Simulation summary

compound  system  functional  energy of adsorption E_ad of H bound to an anion [eV]
double perovskite La2MnTiO6  (010)-oriented surface  r²SCAN+U  0.19